Calculated properties

C2H7GdO8S (space group P-1), (01-1) surface, ending in H (out of HO) over H (out of GdC2H2O2), O, O, H, H, H, GdC2HO2 (out of GdC2H2O2), O (out of HO) and O
functional: r2SCAN+rVV10
sphere-integrated magnetic moment of the topmost gadolinium atoms: 6.86 μB

NiSO<sub>4</sub>(001) surface (space group Cmcm), terminated by half a plane of Ni over O
functional: r2SCAN+U
sphere-integrated magnetic moment of the topmost nickel atoms: 1.63 μB

TiBO<sub>3</sub>(111) surface (space group C2/c), terminated by O over TiBO
functional: r2SCAN+U
sphere-integrated magnetic moment of the topmost titanium atoms: 0.70 μB

L12 NiPt<sub>3</sub>(110) surface (space group Pm-3m), terminated by half a plane of NiPt over 2 Pt
functional: r2SCAN
sphere-integrated magnetic moment of the topmost nickel atoms: 1.13 μB

Ba<sub>2</sub>ReO<sub>5</sub>(001) surface (space group Pnma), terminated by Ba over O
functional: r2SCAN
remark: The ionisation energy lies outside the usual range, so it may be wrong
sphere-integrated magnetic moment of the topmost rhenium atoms: 0.33 μB

Nb<sub>7</sub>Se<sub>12</sub>(001) surface (space group C2/m), terminated by 3 Se over 3 Nb, 3 Se and Nb
functional: r2SCAN+rVV10
sphere-integrated magnetic moment of the topmost niobium atoms: 0.04 μB

Sr<sub>2</sub>CrMoO<sub>6</sub>(001) surface (space group C2/m), terminated by half a plane of Cr over O
functional: r2SCAN+U
sphere-integrated magnetic moment of the topmost chromium atoms: 2.05 μB
sphere-integrated magnetic moment of the topmost molybdenum atoms: 0.43 μB

Ba<sub>3</sub>SrRu<sub>2</sub>O<sub>9</sub>(010) surface (space group C2/c), terminated by half a plane of Ba<sub>2</sub>Sr<sub>2</sub> over O
functional: r2SCAN
sphere-integrated magnetic moment of the topmost ruthenium atoms: 1.44 μB